First-principles data

## film of hexagonal MgTe(11-20) on tetragonal Tb2O2Te(102), coincidence cell 2
r2SCAN+rVV10 with HSE06 band edges results
remark: 4f levels left out
valence offset (film less substrate): -0.432 eV
conduction offset (film less substrate): 0.916 eV

## YNiAl5 (space group P4/mmm)
GGA-PBEsol results
formation energy: -0.47 eV per atom

## GaMoNi2 (space group P4/mmm, no. 123)
r²SCAN results
bulk modulus: 217 GPa

## MnNiSrZn (space group R3m, no. 160)
GGA-PBEsol results
remark: without LO-TO splitting
highest zone-center phonon frequency: 267 cm⁻¹